DFT results

We ran HSE06 on KNd2CuS4 (#63) (remark: 4f levels left out) and found that its theoretical band gap is 1.88 eV.
We ran r²SCAN and r²SCAN+rVV10 on chalcopyrite InAlAs2 and found that its electronic permittivity is 9.80, its ionic permittivity is 2.50, its refractive index is 3.13, its birefringence is 0.037, its reflectance below the gap is 0.266 and its electronic polarisability is 17.9 Å³ per formula unit.
We ran r²SCAN+U on La2FeGeO6 (#2) and found that its elastic constant (C11) is 249 GPa, its elastic constant (C12) is 119 GPa, its elastic constant (C13) is 124 GPa, its elastic constant (C22) is 228 GPa, its elastic constant (C23) is 141 GPa and its elastic constant (C33) is 262 GPa.
When HfTi3N2 (#38) is calculated with r²SCAN, the states at the Fermi level is 0.45 per eV per atom.
When an atomically thin sheet of InSe2 is calculated with PBEsol, the electron affinity is 5.00 eV.
We ran HSE06 on Ag4Al3 (Immm) and found that its density of states within about 0.2 eV of the Fermi level is 0.225 states/eV per atom.
We ran r²SCAN on Nb6FeAs2 (#189) (remark: The state that began with all its spins parallel has lost its moments, and lies 15 meV per spin above this order in r2SCAN, which is far less than parallel spins do in the model. So its spins don't follow the model, and none of these values can be relied on) and found that its mean spins with what they induce (Fe) is 0.60 μB.
When CsMoO2F3 (#74) is calculated with r²SCAN, the electrons per atom (filled shells, Cs 5p) is 6.0, the band centre from the valence band top (filled shells, Cs 5p) is -5.26 eV, the electrons per atom (filled shells, Mo 4d) is 3.3, the band centre from the valence band top (filled shells, Mo 4d) is -3.87 eV, the electrons per atom (filled shells, O 2p) is 4.6 and the band centre from the valence band top (filled shells, O 2p) is -1.74 eV.